Computed values

Formula  Space group  System  Method  Remark  Result
P5 Pr1  P2<sub>1</sub>/m, #11  electrons  HSE06  -  highest power factor over relaxation time (300 K) 3.3 ×10¹⁰ W/(m K² s); highest power factor over relaxation time (600 K) 9.8 ×10¹⁰ W/(m K² s); highest power factor over relaxation time (900 K) 19 ×10¹⁰ W/(m K² s)
B1 Be2 F2 K1 O3  R32, #155  electrons  r2SCAN+SOC  -  highest power factor over relaxation time (300 K) 3.2 ×10¹⁰ W/(m K² s); highest power factor over relaxation time (600 K) 9.0 ×10¹⁰ W/(m K² s); highest power factor over relaxation time (900 K) 16 ×10¹⁰ W/(m K² s)
MgZnPtO4  Imma  electrons  HSE06+SOC  -  highest power factor over relaxation time (with a coefficient of at least 100 microvolt per K, 300 K) 3.0 ×10¹⁰ W/(m K² s)
Be1 Cu2 Ge1 Te4  I-4, #82  holes  r2SCAN+SOC  The undoped crystal's own electrons and holes change the coefficient by 10 μV/K or more up to 10¹⁹ per cm³ at 300 K, up to 10²⁰ at 600 K and up to 10²⁰ at 900 K, and the second set's often at heavier doping and lower temperature too. Those values, of which some even have their sign reversed, hang on the gap, and on giving electrons and holes the same relaxation time. r2SCAN usually makes a gap too narrow. HSE06 gives these bands a gap of 0.52 eV  highest power factor over relaxation time (300 K) 4.9 ×10¹⁰ W/(m K² s); highest power factor over relaxation time (600 K) 19 ×10¹⁰ W/(m K² s); highest power factor over relaxation time (900 K) 38 ×10¹⁰ W/(m K² s)